Computed values

Within r²SCAN, tetragonal CaLaTi4Ir6 (I4/mmm) is found to have a volume of the conventional unit cell of 404.7 Å³, a number of formula units Z of 2 and a volume per atom of 16.86 Å³.
hexagonal TiB2 was studied in DFT-LDA, where its cell volume V (Z = 1) equals 24.47 Å³.
Within r2SCAN+D4, C2H6B2F2 (P-1) is found to have a cell volume of 115.2 Å³, a number of formula units Z of 1 and a volume per atom of 9.600 Å³.
monoclinic WMo3 (P2/m) was studied in SevenNet-l3i5 (machine-learned potential), where its cell volume V (4 atoms) equals 64.05 Å³ and its volume per atom equals 16.01 Å³.
orthorhombic TaNbMn (Imma) was studied in r²SCAN, where its unit-cell volume equals 194.3 Å³ and its number of formula units Z equals 4.
tetragonal LaPtSb (I41md) was studied in GGA-PBEsol, where its unit cell volume (12 atoms) equals 301.6 Å³ and its volume per atom equals 25.14 Å³.
Rh3Ru4Ti (Pmm2) was studied in GGA-PBEsol, where its cell volume equals 109.0 Å³ and its number of formula units Z equals 1.
Within r²SCAN, cubic La3TlH (Pm-3m) is found to have a cell volume V (Z = 1) of 135.3 Å³.
Within MACE-MPA-0 (machine-learned potential), tetragonal TaIr2RuSi2 (I4mm) is found to have a volume of the unit cell (Z = 4) of 333.6 Å³.
hexagonal CsNiI3 (P63/mmc) was studied in r²SCAN, where its conventional cell volume (10 atoms) equals 387.1 Å³ and its volume per atom equals 38.71 Å³.
Pb2Mn2S3Te (Pm) was studied in r²SCAN (remark: not the ground state), where its volume of the conventional unit cell equals 229.7 Å³ and its number of formula units Z equals 1.
Within MACE-MPA-0+D3(BJ) (machine-learned potential), monoclinic CuAgAl2S3Te (Cm) is found to have a unit cell volume of 340.8 Å³, a number of formula units Z of 2 and a volume per atom of 21.30 Å³.
Within GGA-PBE, Pb3C2Ge (P3m1) is found to have a unit cell volume (6 atoms) of 141.8 Å³.
Within r2SCAN+rVV10, orthorhombic SrGa2Se4 (Cccm) is found to have a cell volume of 743.4 Å³ and a number of formula units Z of 4.
Within PET-OMat-S+D3(BJ) (machine-learned potential), In2B2Al3As7 (R3m) is found to have a unit-cell volume (hexagonal axes, 42 atoms) of 909.9 Å³ and a volume per atom of 21.66 Å³.
LuNiAs (Pnma) was studied in r²SCAN, where its cell volume equals 196.2 Å³ and its number of formula units Z equals 4.
Within r²SCAN, tetragonal WSi2 is found to have a unit cell volume (6 atoms) of 80.52 Å³.
Within GGA-PBEsol, monoclinic Cu2PbZrSe4 (Pm) is found to have a unit cell volume (8 atoms) of 176.5 Å³.
Within r²SCAN, rhombohedral Tl6IO12 (R-3) is found to have a cell volume V (hexagonal axes) of 798.0 Å³ and a number of formula units Z of 3.
Within HSEsol, rhombohedral Cd12Zn3InNTe15 (R3m) is found to have a conventional cell volume (hexagonal axes, 96 atoms) of 2995 Å³.
Within r2SCAN+rVV10, triclinic RhNb9S20 (P-1) is found to have a volume of the conventional unit cell (Z = 1) of 588.3 Å³ and a volume per atom of 19.61 Å³.
tetragonal BaNiSi (P4/nmm) was studied in r²SCAN, where its unit cell volume (6 atoms) equals 162.8 Å³.
Within HSE, rhombohedral LuSc2N (R-3m) is found to have a unit cell volume (hexagonal axes) of 231.2 Å³, a number of formula units Z of 3 and a volume per atom of 19.27 Å³.
Within HSE12s, orthorhombic Ga5PAs2Sb2 (Imm2) is found to have a unit cell volume (20 atoms) of 492.4 Å³ and a volume per atom of 24.62 Å³.
rhombohedral LiTaF6 (R-3) was studied in r²SCAN, where its cell volume (hexagonal axes, 24 atoms) equals 317.8 Å³.
Within rev-vdW-DF2, trigonal ZrPt2Se4Te2 (P3m1) is found to have a unit-cell volume (9 atoms) of 212.7 Å³.
tetragonal TaMoIr2 (I-4m2) was studied in MACE-MPA-0 (machine-learned potential), where its volume of the unit cell (8 atoms) equals 124.8 Å³ and its volume per atom equals 15.59 Å³.
orthorhombic Sm3Ru2Ge2 (Pbcm) was studied in r²SCAN, where its cell volume V (Z = 4) equals 601.4 Å³.
Ga4BAs4Sb (R3m) was studied in r²SCAN, where its unit-cell volume (hexagonal axes, Z = 3) equals 663.9 Å³.
orthorhombic Mg2Cl3Br (Pmm2) was studied in HSE06+D3(BJ), where its cell volume V equals 158.1 Å³ and its number of formula units Z equals 1.
cubic NaSrTiBiO6 (F-43m) was studied in rMS-RPBEl, where its conventional cell volume (40 atoms) equals 535.3 Å³.
Within GGA-PBE, hexagonal SiIn (P63mc) is found to have a conventional cell volume (Z = 2) of 110.3 Å³.